DFT results

DFT (r2SCAN) gives K₃Lu(PO₄)₂ (space group P2₁/m) a hole mass (along a) of 7.8 m_e, a hole mass (along b) of 9.9 m_e and a hole mass (normal to the ab plane) of 15 m_e.
DFT (r2SCAN) predicts that Ca₂EuRuO₆ (space group Pc) has a hole mass (at 17° from the normal to the ab plane) of 5.6 m_e, a hole mass (at 17° from a) of 6.1 m_e and a hole mass (along b) of 26 m_e.
r²SCAN+rVV10 gives Rb₂ThBr₅Cl (space group I4mm) a hole mass (in the ab plane) of 1.7 m_e and a hole mass (along c) of 2.1 m_e.
DFT (r2SCAN) predicts that Na₂(SH)Br (space group P2₁/m) has a hole mass (along b) of 0.74 m_e and a hole mass (along a) of 4.5 m_e.